Computed values

Ca7Bi3O2 (space group Cmmm, No. 65)
functional: r2SCAN+rVV10
volume of the conventional unit cell: 588.7 Å³
number of formula units Z: 2

body-centered cubic Rb
functional: PET-MAD-S 1.6 (machine-learned potential)
volume of the conventional unit cell (2 atoms): 187.3 Å³
volume per atom: 93.67 Å³